Computed values

- Co (Fm-3m): PBEsol, quasi-harmonic to first order mean linear thermal expansivity at 300 K calculated with the PBEsol functional 10.45 ×10⁻⁶ K⁻¹, average αL (PBEsol, 300–1000 K) 11.2 ×10⁻⁶ K⁻¹, mode-averaged Grüneisen parameter at 300 K calculated with the PBEsol functional 1.97, PBEsol temperature derivative of pressure at constant volume at 300 K 7.41 MPa/K [measured: linear thermal expansion coefficient = 12.3 10⁻⁶/K (cubic, 298 K); Co (P63/mmc): Grüneisen parameter = 1.87 (derived from expansion, compressibility and heat capacity)]
- Ni₂RhIr₂ (C2/m): PBEsol, quasi-harmonic to first order mean linear thermal expansivity at 300 K calculated with the PBEsol functional 7.8 ×10⁻⁶ K⁻¹, average αL (PBEsol, 300–1000 K) 8.5 ×10⁻⁶ K⁻¹, mode-averaged Grüneisen parameter at 300 K calculated with the PBEsol functional 2.20, PBEsol temperature derivative of pressure at constant volume at 300 K 7.03 MPa/K